Simulation summary

zinc-blende BeSe by GFN1-xTB (tight binding) -> unit cell volume 136.1 Å³, number of formula units Z 4
KTbGeS4 in P21 by DFT (r2SCAN) -> cell volume V 359.2 Å³, number of atoms in the cell 14
ScCr$_{2}$Nb$_{3}$N$_{6}$ in P6$_{3}$/mcm by DFT (r2SCAN) -> unit cell volume 243.6 Å³, number of atoms in the cell 24
CdNiO$_{2}$ in Fd$\bar{3}$m by DFT (PBE) -> volume of the conventional unit cell (Z = 16) 727.8 Å³